Simulation summary

Compound; Symmetry; Case; Theory; Result
PdAl; P213; Mg substituting for Pd, 1 in 16; rVV10; density of states within about 0.4 eV of the Fermi level 0.192 states/eV per atom
ordered Mn2Ga0.5Al2.5; C2/m, monoclinic; -; r²SCAN; "nearest neighbours (Mn–Ga) 2.54 Å; nearest neighbours (Mn–Al) 2.57 Å"
TiFePd4; Cmmm; -; r²SCAN; volume 14.6 Å³ per atom
CsPuBS4; P-1, triclinic; -; r²SCAN shifted to the HSE06 gap; "theoretical onset above band gap 0.06 eV; onset of direct absorption at 10 per μm 1.57 eV; direct absorption at 589 nm 11 per μm; efficiency of an ideal solar cell 0.5 μm thick by direct absorption 31.5 %"